{"formula": "LaNi4Sn2", "sg": "I4/mcm", "xc": "r²SCAN+rVV10", "cell volume (Z = 4) [Å³]": 463.1, "volume per atom [Å³]": 16.54}
{"formula": "CeAuGe", "sg": "P6_3/mmc", "xc": "r2SCAN", "volume of the conventional unit cell [Å³]": 140.0, "number of formula units Z": 2}
{"formula": "L12 Fe3Al", "xc": "r2SCAN", "conventional cell volume [Å³]": 48.24, "number of atoms in the cell": 4}
{"formula": "tetragonal HfH2", "xc": "r2SCAN", "conventional cell volume (Z = 2) [Å³]": 51.69, "volume per atom [Å³]": 8.615}
{"formula": "Os4Al", "sg": "I4/m", "xc": "r2SCAN", "unit cell volume (10 atoms) [Å³]": 140.2}
{"formula": "CsMnVF6", "sg": "P312", "xc": "PBEsol", "cell volume (9 atoms) [Å³]": 166.7}
{"formula": "Tb4C2N", "sg": "R-3m", "xc": "r2SCAN", "conventional cell volume (hexagonal axes) [Å³]": 409.9, "number of atoms in the cell": 21}
{"formula": "Be2TaN3", "sg": "Cmc2_1", "xc": "r2SCAN", "unit cell volume [Å³]": 227.8, "number of atoms in the cell": 24}
{"formula": "NaI", "sg": "Fm-3m", "xc": "PET-OMAD-S (machine-learned potential)", "unit cell volume (Z = 4) [Å³]": 263.2, "volume per atom [Å³]": 32.90}
{"formula": "CoFe", "sg": "Cmmm", "xc": "PET-OMat-S (machine-learned potential)", "cell volume V [Å³]": 45.57, "number of formula units Z": 2}
{"formula": "Ta2TiSi6", "sg": "C222", "xc": "PBE", "unit cell volume (Z = 2) [Å³]": 261.8}
{"formula": "SiSn", "sg": "P63mc", "xc": "PBEsol", "cell volume V [Å³]": 107.6, "number of atoms in the cell": 4, "volume per atom [Å³]": 26.91}
{"formula": "C3Si5", "sg": "Cmm2", "xc": "SCAN", "conventional cell volume [Å³]": 195.7, "number of formula units Z": 2}
{"formula": "LaAl2C2", "sg": "P-3m1", "xc": "r2SCAN", "volume of the conventional unit cell (5 atoms) [Å³]": 70.05}
{"formula": "Au3TaSe4", "sg": "P-43m", "xc": "PET-MAD-S 1.6 (machine-learned potential)", "conventional cell volume [Å³]": 216.1, "number of atoms in the cell": 8}
{"formula": "TeO3", "sg": "C2/m", "xc": "PBE+D3(BJ)", "cell volume [Å³]": 225.9, "number of formula units Z": 4}
{"formula": "SrSe2", "sg": "C2/c", "xc": "PBEsol", "unit cell volume (12 atoms) [Å³]": 336.3, "volume per atom [Å³]": 28.03}
{"formula": "BaRh4Si4", "sg": "I4/m", "xc": "r2SCAN", "unit cell volume [Å³]": 313.6, "number of formula units Z": 2}
{"formula": "SeO2", "sg": "Fdd2", "xc": "r2SCAN", "volume of the unit cell (24 atoms) [Å³]": 335.4}
{"formula": "Au2CaSiTe4", "sg": "I-42m", "xc": "HSE06", "cell volume (16 atoms) [Å³]": 517.2, "volume per atom [Å³]": 32.33}
{"formula": "PtCuZn", "sg": "I4mm", "xc": "PET-OMat-S (machine-learned potential)", "unit cell volume [Å³]": 82.29, "number of atoms in the cell": 6, "volume per atom [Å³]": 13.72}
{"formula": "MnCoO4", "sg": "P2_1", "xc": "r²SCAN+D3(BJ)", "remark": "doubtful", "unit cell volume (Z = 2) [Å³]": 124.4}
{"formula": "In2SnSTe2", "sg": "P3m1", "xc": "rev-vdW-DF2", "cell volume V (6 atoms) [Å³]": 177.7}
{"formula": "Zn4Al", "sg": "Cmmm", "xc": "r²SCAN+D4+SOC", "unit-cell volume (10 atoms) [Å³]": 159.6}
{"formula": "Ba6SrZr(BO3)6", "sg": "R-3", "xc": "r2SCAN", "volume of the unit cell (hexagonal axes, Z = 3) [Å³]": 1404}
{"formula": "PuSe2Cl4", "sg": "P-1", "xc": "r²SCAN+rVV10", "conventional cell volume (7 atoms) [Å³]": 212.9}
{"formula": "NaMgP", "sg": "P4/nmm", "xc": "HSE06", "unit cell volume [Å³]": 127.7, "number of formula units Z": 2, "volume per atom [Å³]": 21.28}
{"formula": "ZnAl2ZrN4", "sg": "Pm", "xc": "r2SCAN", "unit cell volume [Å³]": 96.01, "number of atoms in the cell": 8, "volume per atom [Å³]": 12.00}
{"formula": "Sr2Sc3InO8", "sg": "Cm", "xc": "B3LYP", "volume of the unit cell [Å³]": 366.4, "number of atoms in the cell": 28, "volume per atom [Å³]": 13.08}
{"formula": "AgInI4", "sg": "P2/m", "xc": "PBE+D3(BJ)", "unit cell volume [Å³]": 208.0, "number of formula units Z": 1, "volume per atom [Å³]": 34.67}
{"formula": "AlB3P4", "sg": "P-6m2", "xc": "PBE+D3(BJ)", "unit-cell volume [Å³]": 144.0, "number of atoms in the cell": 8, "volume per atom [Å³]": 17.99}
{"formula": "KLaHfPbO6", "sg": "F-43m", "xc": "MACE-MPA-0 (machine-learned potential)", "unit-cell volume (Z = 4) [Å³]": 588.2}